First-principles data

At the rVV10 level, TiSe2Cl2 (P-1) shows a formation enthalpy of -1.17 eV per atom.
According to r²SCAN, orthorhombic LuSmO₃ (Pnma, No. 62) has a formation enthalpy of -3.75 eV per atom.
At the r²SCAN level, FePd3Pt2 (Cmmm) shows a formation enthalpy of -0.19 eV per atom.
At the revPBE+D3 level, orthorhombic BeSiN2 (Pna21) shows a formation enthalpy of -1.27 eV per atom.